With revPBE, we obtain for InGaNAs (space group R3m, rhombohedral) a unit cell volume (hexagonal axes, Z = 3) of 242.7 Å³.
Calculations on BaMnAl4 (space group Pmma) with r2SCAN meta-GGA yield a unit cell volume of 260.6 Å³, a number of atoms in the cell of 12 and a volume per atom of 21.72 Å³.
With GGA-PBEsol, we obtain for Rb2PtF6 (space group P-3m1, trigonal) a volume of the unit cell of 146.3 Å³ and a number of atoms in the cell of 9.
Calculations on BaSnCuSe3 (space group P21/m) with GGA-PBEsol yield a conventional cell volume of 314.1 Å³ and a number of formula units Z of 2.
With mBEEF, we obtain for LaPt2Al (space group R-3m, rhombohedral) a conventional cell volume (hexagonal axes) of 245.9 Å³ and a number of formula units Z of 3.
Calculations on Fe9CoPd2 (space group P4/mmm, tetragonal) with MACE-MPA-0 (machine-learned potential) yield a conventional cell volume (12 atoms) of 150.9 Å³.
Calculations on Hf3Nb2GaSn3 (space group P63/mcm, hexagonal) with r2SCAN meta-GGA yield a conventional cell volume (Z = 2) of 355.1 Å³.
Calculations on TiNbCo5Al (space group Pmm2, orthorhombic) with GGA-PBEsol yield a cell volume of 94.22 Å³ and a number of formula units Z of 1.
With r2SCAN meta-GGA, we obtain for RuPdSi (space group P4/nmm, tetragonal) a unit cell volume (6 atoms) of 88.68 Å³.
Calculations on CrMn3Te8 (space group R-3m, rhombohedral) with r2SCAN+rVV10 yield a unit-cell volume (hexagonal axes) of 973.5 Å³, a number of formula units Z of 3 and a volume per atom of 27.04 Å³.
With PET-OMat-S (machine-learned potential), we obtain for Fe3CoPdNi (space group P4mm, tetragonal) a volume of the conventional unit cell (Z = 1) of 74.08 Å³.
Calculations on SnS2 (space group R-3m, rhombohedral) with rVV10 yield a unit-cell volume (hexagonal axes, Z = 3) of 236.7 Å³.